Q: What does DFT-r2SCAN give for ZrLi<sub>2</sub>As<sub>2</sub> [P-3m1]?
A: The interband onset is 0.61 eV, the sunlight absorbed by an opaque piece is 58 %, the daylight through a 10 nm film is 42 %, the width of hyperbolic range is 0.00 eV and the mean interband ε2 from 800 to 2500 nm is 10.

Q: What does DFT-r2SCAN give for RhMoTi<sub>2</sub> [P4/mmm]?
A: The wavelength (dip in reflectance) is 420 nm and the reflectance (dip in reflectance) is 51 %.

Task: estimate the r2SCAN+D4 result for TeS2 [C2].
Answer: computed least direct gap 1.76 eV

Q: What does r2SCAN+rVV10 with HSE06 band edges give for AgCl (100) (Fm-3m) on a ZnSe (100) (F-43m) substrate, lattice match 2?
A: The valence offset (film less substrate) is -1.08 eV and the conduction offset (film less substrate) is -1.06 eV.

Q: What does HSE06 with spin–orbit coupling give for p-type conduction in Li<sub>4</sub>BH<sub>10</sub>N<sub>3</sub> [I2<sub>1</sub>3] (remark: The holes are so heavy that they may hop rather than move in bands, which the calculation assumes)?
A: The Seebeck coefficient at 300 K (doping 1e+18 per cm³) is 743 μV/K, the Seebeck coefficient at 300 K (doping 1e+19 per cm³) is 544 μV/K, the Seebeck coefficient at 300 K (doping 1e+20 per cm³) is 347 μV/K and the Seebeck coefficient at 300 K (doping 1e+21 per cm³) is 153 μV/K.

Q: What does r2SCAN+rVV10 give for In4AsP3 [Amm2]?
A: The field gradient Vzz (As) is -1.06 ×10²¹ V/m², the field gradient's asymmetry (As) is 0.35, the quadrupole coupling size (As) is 7.95 MHz and the highest NQR line (As) is 4.06 MHz.

Q: What does rev-vdW-DF2 give for ordered SnS<sub>1.25</sub>Te<sub>0.75</sub> [P3m1] (uniaxial strain ∥ [1-100]: +1%)?
A: The density of states within about 0.4 eV of the Fermi level is 0.356 states/eV per atom, the energy relative to the unstrained cell is 0.350 meV/atom and the uniaxial stress, positive in tension is 0.552 GPa.

Task: estimate the r2SCAN with spin–orbit coupling result for hole transport in BaSrTi2N4 [No. 99] (remark: The undoped crystal's own electrons and holes change the coefficient by 10 μV/K or more up to 10¹⁸ per cm³ at 900 K, and the second set's often at heavier doping and lower temperature too. Those values hang on the gap, and on giving electrons and holes the same relaxation time. r2SCAN usually makes a gap too narrow. HSE06 gives these bands a gap of 1.83 eV).
Answer: Seebeck coefficient at 900 K (doping 1e+18 per cm³) 563 μV/K, Seebeck coefficient at 900 K (doping 1e+19 per cm³) 608 μV/K, Seebeck coefficient at 900 K (doping 1e+20 per cm³) 413 μV/K and Seebeck coefficient at 900 K (doping 1e+21 per cm³) 217 μV/K

Task: estimate the r2SCAN with HSE06 band edges result for substitutional oxygen on the nitrogen site in LiSr<sub>2</sub>CN<sub>2</sub>Br<sub>3</sub> [Fd-3m] (in the growth limit that most favours this defect) (remark: further charges may be stable).
Answer: formation energy with Fermi level in mid gap 1.45 eV

Q: What does r2SCAN+rVV10 give for GaHgBr [P3m1]?
A: The interband onset is 1.46 eV, the sunlight absorbed by an opaque piece is 64 %, the daylight through a 10 nm film is 36 %, the width of hyperbolic range is 0.00 eV and the mean interband ε2 from 800 to 2500 nm is 0.20.

Task: estimate the DFT-r2SCAN result for Cr<sub>5</sub>ZnS<sub>8</sub> [I-4m2] (at T = 300 K).
Answer: lattice thermal conductivity within one 100 nm grain (a) 5.9 W/(m K), lattice thermal conductivity within one 100 nm grain (b) 5.9 W/(m K) and lattice thermal conductivity within one 100 nm grain (c) 5.1 W/(m K)

Task: estimate the DFT-r2SCAN result for WTi [Fd-3m].
Answer: unscreened plasma energy of free electrons 6.54 eV, lowest plasmon 10.33 eV, plasmonic quality −ε1/ε2 at 633 nm 0.00, sunlight absorbed by an opaque piece 40 %, daylight through a 10 nm film 26 % and mean interband ε2 from 800 to 2500 nm 21

Q: What does r2SCAN+DMFT at 600 K with no U on the anions and a fixed double counting give for Fe3GaGeTe3 [P-3m1] (double counting: fixed, bands: r2scan, kelvin: 600, wavelength: 5000)?
A: The paramagnet's gap in DMFT's optics is 0.0 eV, the reflectance at 5000 nm by DMFT is 69 %, the absorption coefficient at 5000 nm by DMFT is 15.2 per μm, the weight of the conductivity under 0.5 eV by DMFT, as a share of the bands' is 69 %, the solar absorptance of a flat surface by DMFT is 60 % and the daylight transmittance of a metal's 10 nm film by DMFT is 42 %.

Task: estimate the DFT-PBEsol result for Mn<sub>11</sub>V<sub>3</sub>Nb<sub>4</sub> [P4/mmm] (remark: the magnetic order is undecided).
Answer: largest atomic moment 1.37 μB, magnetisation 0.03 T, size of the spin polarisation at Fermi level 4 % and lead of parallel spins over the best other order -2 meV per magnetic atom

Task: estimate the DFT-r2SCAN result for GaZnPtBa [R3m].
Answer: energy of formation -0.67 eV per atom

Task: estimate the DFT-r2SCAN result for SnZnY<sub>2</sub>Ge [Pmmn].
Answer: states at the Fermi level per eV per atom of its element (Y 4d) 0.40, states at the Fermi level per eV per atom of its element (Zn 3d) 0.007, states at the Fermi level per eV per atom of its element (Sn 5s) 0.006, states at the Fermi level per eV per atom of its element (Sn 5p) 0.17, states at the Fermi level per eV per atom of its element (Ge 4s) 0.005 and states at the Fermi level per eV per atom of its element (Ge 4p) 0.14

Task: estimate the r2SCAN+rVV10 result for Sr<sub>2</sub>GeSe<sub>2</sub>S<sub>2</sub> [Ama2] (at T = 300 K).
Answer: frequency below which heat is carried in 100 nm grains (50%) 41 cm-1 and frequency below which heat is carried in 100 nm grains (90%) 117 cm-1

Task: estimate the MACE-MPA-0 (machine-learned potential) result for AlGa<sub>2</sub>As<sub>3</sub> [Cmc2<sub>1</sub>] (ordered Cmc21 structure with 44% unlike-atom pairs).
Answer: energy relative to the Cmc21 order with 33% unlike pairs -0.316 meV/atom

Q: What does r2SCAN+rVV10 with HSE06 band edges give for P63mc BeO(10-10) on Fm-3m MgO(100)?
A: The valence offset (film less substrate) is -1.16 eV and the conduction offset (film less substrate) is 1.74 eV.

Task: estimate the a fit to the RPA's screening (on r2SCAN's bands) result for CuBa<sub>2</sub>O<sub>2</sub>Br [R-3m].
Answer: inverse range of the screening 1.22 Å⁻¹

Q: What does DFT-r2SCAN give for Pt<sub>2</sub>SbTe<sub>3</sub> [P-3m1]?
A: The shear modulus is 29 GPa and the Young's modulus is 75 GPa.

Task: estimate the DFT-r2SCAN result for Sn<sub>2</sub>Ni<sub>3</sub>Mg<sub>2</sub> [R3m].
Answer: states at Fermi level with spin-orbit coupling 0.50 per eV per atom

Task: estimate the r2SCAN+rVV10 result for Sr6Te5Se [C2/m] (at 600 K).
Answer: lattice thermal conductivity (a) 3.0 W/(m K), lattice thermal conductivity (b) 2.8 W/(m K) and lattice thermal conductivity (c) 3.0 W/(m K)

Task: estimate the DFT-r2SCAN result for Zn<sub>5</sub>PdTi<sub>4</sub> [P4/mmm].
Answer: interband ε2 (0.5 eV) 49, interband ε2 (0.75 eV) 48, interband ε2 (1 eV) 46, interband ε2 (1.25 eV) 34, interband ε2 (1.5 eV) 29 and interband ε2 (2 eV) 20